We ran HISS on Al3CoCr2 (P4/mmm) (remark: not the ground state; doubtful: it relaxed to a cell whose proportions differ from the given one's by over 8%; without LO-TO splitting) and found that its maximum zone-center phonon frequency (no LO-TO splitting) is 391 cm^-1. We ran r2SCAN+U on Ag2AlCuO4 (P2/m) and found that its total magnetic moment per atom is 0.00 μB/atom.